DFT results

Compound & Symmetry & Theory & Remark & Result \\
\hline
Ba5(AsO4)3F & P63/m & r2SCAN+rVV10 & - & volume of the conventional unit cell (42 atoms) 732.1 Å³; volume per atom 17.43 Å³ \\
monoclinic Bi3AuCo & P21/m & r2SCAN & - & volume of the conventional unit cell (Z = 2) 247.9 Å³ \\
Hf2TaC2N & Imm2 & HSE06 & - & volume of the conventional unit cell 140.2 Å³; number of atoms in the cell 12; volume per atom 11.69 Å³ \\
orthorhombic SnAg2RaS4 & I222 & r2SCAN+rVV10 & - & volume of the conventional unit cell 410.7 Å³; number of atoms in the cell 16 \\
monoclinic SnNaCl3 & Pm & HSE06 & - & volume of the conventional unit cell (5 atoms) 167.9 Å³; volume per atom 33.58 Å³ \\
tetragonal V3W2C5 & I-4m2 & LDA & - & volume of the conventional unit cell 232.5 Å³; number of atoms in the cell 20 \\
Be4Se3S & P-43m & PBE & - & volume of the conventional unit cell 133.1 Å³; number of formula units Z 1 \\
La2Cr4Si3GeC2 & I4mm & r2SCAN & - & volume of the conventional unit cell (24 atoms) 364.3 Å³ \\
tetragonal NbSrPO2 & P4/mmm & MACE-MPA-0 (machine-learned potential) & - & volume of the conventional unit cell (5 atoms) 85.30 Å³ \\
monoclinic Al3GaPBi2Sb & Cm & PET-MAD-S 1.6 (machine-learned potential) & - & volume of the conventional unit cell (16 atoms) 449.8 Å³ \\
FeB-type HfB & - & r2SCAN & - & volume of the conventional unit cell (8 atoms) 103.3 Å³ \\
trigonal WTaC & P3m1 & PBEsol & - & volume of the conventional unit cell 38.76 Å³; number of formula units Z 1 \\
tetragonal Pt3Ir3Fe4Mn2 & P4/mmm & PBE & - & volume of the conventional unit cell (12 atoms) 165.8 Å³; volume per atom 13.82 Å³ \\
orthorhombic Co2U3Si7 & Cmmm & r2SCAN & - & volume of the conventional unit cell (Z = 2) 392.9 Å³ \\
cubic InY4S3 & Pm-3m & r2SCAN & - & volume of the conventional unit cell (8 atoms) 188.0 Å³; volume per atom 23.50 Å³ \\
tetragonal Pt7Co & I4/mmm & SOGGA & - & volume of the conventional unit cell (16 atoms) 229.9 Å³ \\
orthorhombic LiBiBaSSe2 & Cmcm & PET-OMAD-S+D3(BJ) (machine-learned potential) & - & volume of the conventional unit cell 582.6 Å³; number of formula units Z 4 \\
rhombohedral Al2CaLi2Si2 & R-3m & r2SCAN & - & volume of the conventional unit cell (hexagonal axes) 378.0 Å³; number of atoms in the cell 21; volume per atom 18.00 Å³ \\
cubic NiRhGe & F-43m & r2SCAN & - & volume of the conventional unit cell (12 atoms) 171.9 Å³; volume per atom 14.32 Å³ \\
Sr2ScRuO6 & P21/c & r2SCAN & - & volume of the conventional unit cell (20 atoms) 253.4 Å³; volume per atom 12.67 Å³ \\
Ag3Al2C & P63/mmc & r2SCAN & - & volume of the conventional unit cell 176.9 Å³; number of atoms in the cell 12; volume per atom 14.74 Å³ \\
triclinic Mo2Na8N4SO3 & P1 & PBEsol & - & volume of the conventional unit cell (18 atoms) 290.7 Å³ \\
orthorhombic SnPb4S5 & Immm & r2SCAN & - & volume of the conventional unit cell (20 atoms) 525.2 Å³ \\
tetragonal Ga4Co5Fe & P4/mmm & r2SCAN & doubtful & volume of the conventional unit cell 116.1 Å³; number of formula units Z 1; volume per atom 11.61 Å³ \\